crystal & symmetry & theory & Δn & RI \\
\hline
Nd3AgSiSe7 & P63 & r2SCAN, of the electrons alone, at long wavelengths & 0.052 & 2.828 \\
Zn2PI & I-42d & r2SCAN, of the electrons alone, at long wavelengths & 0.027 & 2.558 \\